Rb2MnPdBr6 in Fm-3m by HSE06 → maximum absolute site-projected moment within Mn spheres 4.38 Bohr magnetons, maximum absolute site-projected moment within Pd spheres 1.12 Bohr magnetons
Rb2AgF5 in P4/mmm by HSE06 → maximum absolute site-projected moment within Ag spheres 0.92 Bohr magnetons, maximum absolute site-projected moment within F spheres 0.18 Bohr magnetons
CaCoO3 in C2/c by HSE06 → maximum absolute site-projected moment within Co spheres 2.40 Bohr magnetons, maximum absolute site-projected moment within O spheres 0.15 Bohr magnetons
Be2MnBr6 in Ibam by HSE06 → maximum absolute site-projected moment within Mn spheres 4.45 Bohr magnetons
PbNi3(P2O7)2 in P21/c by HSE06 → maximum absolute site-projected moment within Ni spheres 1.75 Bohr magnetons
C9H9CuNO2S in P-1 by HSE06 → maximum absolute site-projected moment within Cu spheres 0.64 Bohr magnetons
Cu2FeTi3(PO4)6 in P1 by HSE06 → maximum absolute site-projected moment within Fe spheres 4.06 Bohr magnetons, maximum absolute site-projected moment within Cu spheres 0.68 Bohr magnetons
Sr3BiMn2Ti2O12 in C2/m by HSE06 → maximum absolute site-projected moment within Mn spheres 2.98 Bohr magnetons, maximum absolute site-projected moment within O spheres 0.13 Bohr magnetons